Computed values

| crystal | space group | method | result |
|---|---|---|---|
| AuAg2 | Cmcm | r2SCAN | resistivity times mean free path along worst axis 10.3 ×10⁻¹⁶ Ω m² |
| InIr2Fe4Si | P-4m2 | r2SCAN | resistivity times mean free path along worst axis 15.9 ×10⁻¹⁶ Ω m²; spin polarisation of current 55 % |
| ReGe2 | C2/m | r2SCAN | resistivity times mean free path along worst axis 60.0 ×10⁻¹⁶ Ω m² |
| Mg2Lu Laves phase | - | r2SCAN | resistivity times mean free path along worst axis 15.0 ×10⁻¹⁶ Ω m² |
| Ti3PtC | Imma | r2SCAN | resistivity times mean free path along worst axis 32.5 ×10⁻¹⁶ Ω m² |
| NbCrTe4 | P2/m | r2SCAN+rVV10 | resistivity times mean free path along worst axis 567 ×10⁻¹⁶ Ω m² |
| Nb3Y2Ge4 | P2_1/c | r2SCAN | resistivity times mean free path along worst axis 31.2 ×10⁻¹⁶ Ω m² |
| Au3PdSr2Sb4 | P-4m2 | r2SCAN+rVV10 | resistivity times mean free path along worst axis 32.8 ×10⁻¹⁶ Ω m² |
| Ni6MnAs | P4/mmm | r2SCAN | resistivity times mean free path along worst axis 12.9 ×10⁻¹⁶ Ω m²; spin polarisation of current 59 % |
| Ga2Zn4La | Cmmm | r2SCAN | resistivity times mean free path along worst axis 15.2 ×10⁻¹⁶ Ω m² |
| Mg3CuAl3Si2 | P-62m | r2SCAN | resistivity times mean free path along worst axis 18.4 ×10⁻¹⁶ Ω m² |
| Sc8CN3S3 | R-3m | r2SCAN | resistivity times mean free path along worst axis 33.6 ×10⁻¹⁶ Ω m² |
| In2Mg2Ba | I4/mmm | r2SCAN | resistivity times mean free path along worst axis 19.9 ×10⁻¹⁶ Ω m² |
| Sn4AsTe3 | P4/mmm | r2SCAN+rVV10 | resistivity times mean free path along worst axis 48.7 ×10⁻¹⁶ Ω m² |
| Ba4SbP | P4/mmm | r2SCAN+rVV10 | resistivity times mean free path along worst axis 41.4 ×10⁻¹⁶ Ω m² |
| Mg2LaGe | P4/mmm | r2SCAN | resistivity times mean free path along worst axis 16.5 ×10⁻¹⁶ Ω m² |